First-principles data

Q: What does DFT (r2SCAN) give for tetragonal YRhPd2B in P4/mmm, #123?
A: The atomic volume is 15.3 Å³/atom.

Q: What does r2SCAN+rVV10 give for Sn(100) on a ZrTe(10-10) substrate, fit 3?
A: The interfacial work of separation is 0.442 J/m2, the shortest interatomic distance across the interface is 3.43 Å and the work function difference (Sn minus ZrTe) is -0.532 eV.